Calculated properties

Ag5 Sn1 [R32, rhombohedral] by DFT-PBEsol => volume of the conventional unit cell (hexagonal axes) 316.5 Å³, number of formula units Z 3
cubic Pt3Al by DFT-PBEsol => volume of the unit cell 57.99 Å³, number of atoms in the cell 4
cubic columbium carbide by MS2 => unit cell volume (Z = 4) 88.80 Å³
Mg1 N2 Sr1 Zn1 [P2/c, monoclinic] by DFT-PBE => volume of the unit cell (Z = 4) 284.8 Å³